4H-SiC (000-1) contacted by TaNi2Ga / r2SCAN with HSE06 band edges (remark: this method failed its lab check) / Schottky barrier height for electrons: 1.24 eV / Schottky barrier height for holes: 1.90 eV
Pt5FeZn4 (space group No. 123) / LDA / DOS near E_F (about ±0.2 eV): 0.378 states/eV per atom / spin polarisation of the electronic states near the Fermi level: -34.43 % / maximum site-projected spin moment: 3.040 μB
Bi2O2Se (103)/SiS2 (110) junction / r2SCAN+rVV10 with HSE06 band edges / VBO (film relative to the substrate): 1.52 eV / CBO (film relative to the substrate): -1.41 eV
Zr3Te (100)/MgO (100) Schottky contact / r2SCAN+rVV10 with HSE06 band edges (remark: this method failed a lab check: a barrier's change between two metals on one substrate) / Schottky barrier height for holes: 4.93 eV
Ba3CaRuO6 (space group No. 167), 99Ru Mössbauer spectroscopy / r2SCAN / Ru isomer shift δ (vs. Ru metal): -0.27 mm/s / Ru Mössbauer quadrupole coupling constant e²qQ: -1.70 mm/s / ruthenium electric field gradient (V_zz): -21.9 ×10²¹ V/m² / η_Q(Ru): 0.00
film of PdCu3 (100) on BiOF (001) / r2SCAN+rVV10 (remark: this method failed a lab check: work of separation) / separation work: 1.08 J m-2
Th5Pt4Cd (space group No. 83) / r2SCAN / magnetic moment per atom: 0.00 μ_B/atom
EuAg (space group No. 62) / r2SCAN / Eu 5d contribution to N(E_F) in states per eV per Eu atom: 0.78 / Eu 4f contribution to N(E_F) in states per eV per Eu atom: 0.26 / Ag 4d contribution to N(E_F) in states per eV per Ag atom: 0.032
Ca2Rh3ZnGa4 (space group P-4m2) / r2SCAN / calcium electric field gradient (V_zz): 1.81 ×10²¹ V/m² / η_Q(Ca): 0.20 / modulus of the calcium nuclear quadrupole coupling e²Qq/h: 1.79 MHz / position of the highest-frequency peak in the calcium NQR spectrum: 0.381 MHz / zinc electric field gradient (V_zz): 3.63 ×10²¹ V/m² / η_Q(Zn): 0.00
CaAl2Te4 (space group No. 97) / r2SCAN+rVV10 / formation energy: -0.90 eV atom⁻¹
La4PCl5 (space group No. 12) / r2SCAN+rVV10 / DOS at the Fermi level: 0.37 per eV per atom
Rb2TbScTe4 (space group P2/m), Tb vacancy / r2SCAN+rVV10 with HSE06 band edges (remark: further charges may be stable) / zero-phonon line for electron capture in charge state -2: 0.72 eV / lattice relaxation energy for electron capture by the -2 charge state: 0.31 eV / mean phonon energy E_ph for capture of an electron by the -2 charge state: 16 meV / S (Huang–Rhys, lower bound) for e⁻ capture at q = -2: 18.8 / classical CC-diagram barrier to nonradiative electron trapping by a defect of charge -2: 0.14 eV / free-to-bound emission peak (radiative electron capture, initial q = -2): 0.42 eV
Hf2ZrGeO8 (space group No. 121) / r2SCAN / hole eff. mass (ab plane): 2.7 m_e / hole effective mass along the c axis: 2.7 m_e
ilmenite-type CuVO3 (space group No. 148) / r2SCAN / binding energy E_b of the Frohlich hole polaron: 46 meV / electron Fröhlich polaron binding energy: 34 meV
Ti3Ir3Al2(11-20) surface (space group No. 166) / r2SCAN (remark: perhaps lowered by a distortion) / surface energy per unit area: 1.32 J m-2
Zn3CdSi4As6Sb2 (space group P1) / PBEsol / hole effective mass (harmonic mean over directions): 0.123 m_e